- Hf(CN2)2 [Pbcn, no. 60]: G₀W₀@r2SCAN G₀W₀ onset energy for fast impact ionization by hot electrons 7.6 eV, computed G₀W₀ bandgap Eg entering the impact ionisation rates 4.65 eV, electron lifetime τ(Ec + 15 eV) from G_0W_0 1.22 fs